Computed values

wurtzite-derived ZnSiN2 was studied in G0W0@r²SCAN (with r²SCAN's spin-orbit coupling added), where its minimum vertical band gap from one-shot GW with spin-orbit coupling equals 5.55 eV and its calculated ΔE_g (direct minus fundamental, SOC-corrected G0W0) equals 0.32 eV.